Computed values

Within BLYP, Fe2CoCu (Pmmm) (remark: another spin order may be lower) is found to have a magnetic moment of 6.35 μB per formula unit. Ca₈Ge (Fm3̄m, #225) was studied in GGA-PBE, where its magnetic moment equals 0.00 μB per formula unit. CaLu₂HfSe₆ (C2, #5) was studied in r²SCAN, where its magnetic moment equals 0.00 μB per formula unit. FePtO4 (P21/m) was studied in r²SCAN, where its magnetic moment equals 0.00 μB per formula unit. Within r²SCAN, LaTh₃Bi₄ (Cmmm, #65) is found to have a magnetic moment of 0.00 μB per formula unit. C15 ZrCr2 (Fd-3m) was studied in optB86b-vdW, where its magnetic moment equals 0.00 μB per formula unit. MnTaMoIr (P4₂/mmc, #131) was studied in r²SCAN (remark: doubtful; another spin order may be lower), where its magnetic moment equals 3.18 μB per formula unit. SrLa₂SnF₄ (R3̄m, #166) was studied in r²SCAN, where its magnetic moment equals 0.00 μB per formula unit. Within GGA-PBEsol, IrCoCdSi (P4mm) is found to have a magnetic moment of 0.20 μB per formula unit. UBiTe (P4/nmm, #129) was studied in AM05, where its magnetic moment equals 2.67 μB per formula unit. Rb₂CuCl₂F₂ (Immm, #71) was studied in r²SCAN, where its magnetic moment equals 0.00 μB per formula unit. Within r²SCAN+rVV10, NiAs-type NiBi is found to have a magnetic moment of 0.00 μB per formula unit. CuCd₂(BF₄)₂F₆ (P1̄, #2) was studied in HSEsol (remark: the magnetic order is undecided), where its magnetic moment equals 0.00 μB per formula unit. Within r²SCAN+U, beta-Fe₂O₃ is found to have a magnetic moment of 0.00 μB per formula unit. Within rev-vdW-DF2, rutile VO₂ is found to have a magnetic moment of 1.00 μB per formula unit. Ag₃TaS₄ (P4̄3m, #215) was studied in r²SCAN, where its magnetic moment equals 0.00 μB per formula unit. Within HSE, LiLaO(OH)₂ (Fmmm, #69) is found to have a magnetic moment of 0.00 μB per formula unit. Within GGA-PBEsol, Hf3V2N6 (R-3m) is found to have a magnetic moment of 0.00 μB per formula unit. Cu₂MgTe₂ (P3̄m1, #164) was studied in r²SCAN, where its magnetic moment equals 0.00 μB per formula unit. Ti₂N₂IBr (Pmm2, #25) was studied in r²SCAN, where its magnetic moment equals 0.00 μB per formula unit. MnHfF₆ (R3̄, #148) was studied in r²SCAN (remark: other calculations of this phase find no net moment), where its magnetic moment equals 5.00 μB per formula unit. Ra2Cu(PO4)2 (C2/m) was studied in r²SCAN, where its magnetic moment equals 0.00 μB per formula unit. Within r²SCAN+U+rVV10, NiNbF₈ (R3, #146) (remark: the magnetic order is undecided) is found to have a magnetic moment of 1.67 μB per formula unit. Within r²SCAN, HgCd₄Te₅ (R3m, #160) is found to have a magnetic moment of 0.00 μB per formula unit.